First-principles data

| Compound | Symmetry | Method | Remark | Total magnetic moment [μB per formula unit] |
|---|---|---|---|---|
| rhombohedral F$_6$NiPb | R$\bar{3}$ | PBEsol+SOC | other calculations of this phase find no net moment | 2.00 |
| tetragonal AlCuPd$_2$Zn$_2$ | P4/mmm | r2SCAN meta-GGA | - | 0.00 |
| rhombohedral B$_2$SSc$_2$ | R$\bar{3}$m | r2SCAN meta-GGA | - | 0.00 |
| tetragonal Cu$_2$O$_3$Zn | I$\bar{4}$m2 | r²SCAN+U | - | 0.00 |